First-principles data

Ba4Pd2O (I4/mmm); DFT-r2SCAN (remark: metallic, and in good metals electrons carry most of the heat); B/G 2.50; speed of longitudinal sound waves 3.08 km/s; shear-wave speed cs 1.57 km/s; vm 1.76 km/s; Debye temperature θD 165 K; minimum lattice contribution to the thermal conductivity 0.34 W m⁻¹ K⁻¹
SrIr4In2Ge4 (I-42m); DFT-r2SCAN; B/G 1.72; speed of longitudinal sound waves 4.88 km/s; shear-wave speed cs 2.79 km/s; vm 3.10 km/s; Debye temperature θD 345 K; minimum lattice contribution to the thermal conductivity 0.81 W m⁻¹ K⁻¹